First-principles data

Compound	Symmetry	Case	Theory	Result	experiment
Fe$_4$Hf$_3$V	P4/mmm	-	PBEsol+DMFT	linear specific heat coefficient γ 26.728 mJ/(mol K²)	-
Ba2Mg4InGa3	P-4m2	-	r2SCAN	distance to the convex hull 71 meV/atom; cohesive energy 2.51 eV per atom; total density of states (TDOS) at E$_F$ 0.55 per eV per atom; bare electronic specific heat coefficient γ 12.9 mJ/(mol K²); crystal density 4.29 g/cm³	-
In$_2$Se$_3$	I4$_1$md	-	r²SCAN+rVV10	isochoric molar heat capacity at 50 K 54.0 J/(mol K); isochoric molar heat capacity at 100 K 90.0 J/(mol K); isochoric molar heat capacity at 200 K 113.5 J/(mol K); isochoric molar heat capacity at 298 K 119.5 J/(mol K); isochoric molar heat capacity at 600 K 123.5 J/(mol K); isochoric molar heat capacity at 1000 K 124.0 J/(mol K)	In2Se3 (phase not stated): heat capacity 126 J/(mol K)
C$_2$GeNb$_4$P	P$\bar{6}$m2	-	r2SCAN	distance to the convex hull 6 meV/atom; cohesive energy 6.77 eV per atom; total density of states (TDOS) at E$_F$ 0.35 per eV per atom; bare electronic specific heat coefficient γ 6.64 mJ/(mol K²); crystal density 7.40 g/cm³	-
Rb2KCu2Cl7	I4/mmm	-	r²SCAN+U+rVV10	distance to the convex hull 37 meV/atom; total density of states (TDOS) at E$_F$ 0.15 per eV per atom; bare electronic specific heat coefficient γ 4.1 mJ/(mol K²); crystal density 3.27 g/cm³	-
rock salt PbSe	-	-	r²SCAN+rVV10	isochoric molar heat capacity at 50 K 32.0 J/(mol K); isochoric molar heat capacity at 100 K 43.8 J/(mol K); isochoric molar heat capacity at 200 K 48.2 J/(mol K); isochoric molar heat capacity at 298 K 49.2 J/(mol K); isochoric molar heat capacity at 600 K 49.6 J/(mol K); isochoric molar heat capacity at 1000 K 49.8 J/(mol K)	heat capacity 50.3 J/(mol K) (NaCl type, 300 K)
DyP$_5$	P2$_1$/m	-	r2SCAN	isochoric molar heat capacity at 50 K 26.4 J/(mol K); isochoric molar heat capacity at 100 K 63.0 J/(mol K); isochoric molar heat capacity at 200 K 108.0 J/(mol K); isochoric molar heat capacity at 298 K 126.6 J/(mol K); isochoric molar heat capacity at 600 K 143.4 J/(mol K); isochoric molar heat capacity at 1000 K 147.0 J/(mol K)	-
CrCs$_2$F$_6$	Fm$\bar{3}$m	-	r²SCAN+U	phonon contribution to the entropy (T = 50 K) 54.9 J/(mol K); phonon contribution to the entropy (T = 100 K) 121.5 J/(mol K); phonon contribution to the entropy (T = 200 K) 222.3 J/(mol K); phonon contribution to the entropy (T = 298 K) 295.2 J/(mol K); phonon contribution to the entropy (T = 600 K) 439.2 J/(mol K); phonon contribution to the entropy (T = 1000 K) 550.8 J/(mol K)	-
C$_2$Cr$_3$	R$\bar{3}$c	-	r2SCAN	distance to the convex hull 51 meV/atom; cohesive energy 5.09 eV per atom; total density of states (TDOS) at E$_F$ 0.57 per eV per atom; bare electronic specific heat coefficient γ 6.70 mJ/(mol K²); crystal density 6.11 g/cm³	C2Cr3 (orthorhombic, Pnma): cohesive energy 5.67 eV per atom (atomization energy from thermochemical data at 298 K), density 6.68 g/cm³ (X-ray density)
(001) NbNi$_2$ surface	I4/mmm	film thickness 11.7 Å	PBEsol+DMFT	linear specific heat coefficient γ 5.202 mJ/(mol K²)	-
BaFe$_8$O$_{24}$Sr$_7$	Pm$\bar{3}$m	-	r²SCAN+U	distance to the convex hull 8 meV/atom; total density of states (TDOS) at E$_F$ 0.12 per eV per atom; bare electronic specific heat coefficient γ 11.6 mJ/(mol K²); crystal density 5.69 g/cm³	-
VW$_2$	I4/mmm	-	r2SCAN	distance to the convex hull 0.0 meV/atom; cohesive energy 6.97 eV per atom; total density of states (TDOS) at E$_F$ 0.43 per eV per atom; bare electronic specific heat coefficient γ 3.03 mJ/(mol K²); crystal density 15.52 g/cm³; energy of formation including the spin-orbit interaction -0.083 eV per atom	-